## Ca1 O3 Zr1 [#148], (0001) surface plane, outermost layer Ca, subsurface 3 O
r²SCAN results
mean of the two principal surface stresses (tension positive): -0.6 N/m

## MgHgS2 [R-3m]
HSE results
calculated band gap: 2.5 eV